First-principles data

## ilmenite-type ZnGeO3 [R-3], temperature: 300, bands: hse06, carriers: electrons, doping: 19
AMSET (r²SCAN's bands fitted to HSE06's, with spin-orbit coupling) results
thermoelectric power from AMSET for 10¹⁹ electrons/cm³ at 300 K: -114 μV/K
AMSET power factor at 300 K and optimal electron doping: 3.3 μW/(cm K²)
AMSET-calculated best-axis power factor (PF) at 300 K, maximized over electron concentration: 3.4 μW/(cm K²)
best-to-worst-axis S²σ ratio at 300 K from AMSET, at the electron concentration that maximizes the best-axis S²σ: 1.1
peak dimensionless figure of merit for electron carriers at 300 K with an assumed phonon thermal conductivity κph: 0.09